With SevenNet-l3i5 (machine-learned potential), we obtain for TiCoSi in Pnma, no. 62 a cell volume V (12 atoms) of 155.4 Å³.
With GGA-PBE, we obtain for La$_{3}$PdAl$_{3}$Ge$_{2}$ in P$\bar{6}$2m, no. 189 a cell volume V (9 atoms) of 206.5 Å³ and a volume per atom of 22.94 Å³.
With GGA-PBE, we obtain for NbSiO$_{4}$ in I$\bar{4}$m2, no. 119 a cell volume V of 135.4 Å³, a number of atoms in the cell of 12 and a volume per atom of 11.28 Å³.
Calculations on Sr(VO)2(PO4)2 in Fdd2 with r2SCAN+U yield a cell volume V (120 atoms) of 1380 Å³.
Calculations on MoCu$_{3}$ in Pmm2, no. 25 with GGA-PBEsol yield a cell volume V (4 atoms) of 50.08 Å³.
Calculations on InAl3P3As in Pm with mBEEF yield a cell volume V of 177.8 Å³ and a number of formula units Z of 1.
With r2SCAN+rVV10, we obtain for BiScSe3 in P2/m a cell volume V of 266.3 Å³ and a number of atoms in the cell of 10.
Calculations on Cs3Zn4Sb5O18 in R32 with r2SCAN+rVV10 yield a cell volume V (hexagonal axes) of 1560 Å³ and a number of formula units Z of 3.
Calculations on NbPtAg$_{3}$Pd in Pm, no. 6 with GGA-PBEsol yield a cell volume V of 96.03 Å³ and a number of atoms in the cell of 6.
With r2SCAN+D3(BJ), we obtain for GaAl$_{2}$BN$_{4}$ in Amm2, no. 38 a cell volume V of 430.6 Å³ and a number of formula units Z of 4.
Calculations on SnO2 in I41/amd with MACE-MPA-0 (machine-learned potential) yield a cell volume V of 360.3 Å³ and a number of atoms in the cell of 12.
Calculations on Fe$_{3}$GaZn$_{2}$ in P4/mmm, no. 123 with MACE-MPA-0 (machine-learned potential) yield a cell volume V of 76.55 Å³ and a number of formula units Z of 1.